{"compound": "CaZrCu4Al2", "space_group": "P-6m2, no. 187", "method": "DFT-r2SCAN", "unit-cell volume [Å³]": 133.2, "number of formula units Z": 1}
{"compound": "Li3As", "space_group": "P6_3/mmc, no. 194", "method": "WC", "unit-cell volume [Å³]": 129.2, "number of formula units Z": 2, "volume per atom [Å³]": 16.15}
{"compound": "Ti2Os3Si", "space_group": "I4/mmm, no. 139", "method": "DFT-r2SCAN", "unit-cell volume (Z = 4) [Å³]": 333.6}
{"compound": "Cu2ZnSiSe2Te2", "space_group": "C2, no. 5", "method": "PET-OMat-S (machine-learned potential)", "unit-cell volume (16 atoms) [Å³]": 390.6}
{"compound": "Fe2Pt3Ni2", "space_group": "R3m, no. 160", "method": "DFT-PBEsol", "unit-cell volume (hexagonal axes) [Å³]": 272.9, "number of atoms in the cell": 21}
{"compound": "wurtzite ZnO", "space_group": "P63mc", "method": "DFT (LDA)", "unit-cell volume [Å³]": 45.75, "number of atoms in the cell": 4}
{"compound": "SnAt2", "space_group": "P63mc", "method": "rVV10", "unit-cell volume (6 atoms) [Å³]": 262.5, "volume per atom [Å³]": 43.75}
{"compound": "C4H6S", "space_group": "C2/c, no. 15", "method": "rVV10", "remark": "doubtful: two programs disagree under rVV10", "unit-cell volume [Å³]": 1347, "number of atoms in the cell": 132}
{"compound": "GaAs", "method": "OFR2", "unit-cell volume [Å³]": 179.6, "number of atoms in the cell": 8, "volume per atom [Å³]": 22.45}
{"compound": "KAu2P", "space_group": "I-42d, no. 122", "method": "TPSS", "remark": "doubtful", "unit-cell volume (16 atoms) [Å³]": 504.8, "volume per atom [Å³]": 31.55}
{"compound": "Fe3Co3NiPd2", "space_group": "P31m, no. 157", "method": "MACE-MPA-0 (machine-learned potential)", "unit-cell volume [Å³]": 112.4, "number of formula units Z": 1}
{"compound": "Au3VTe4", "space_group": "P-43m, no. 215", "method": "DFT-PBEsol", "unit-cell volume (8 atoms) [Å³]": 234.2}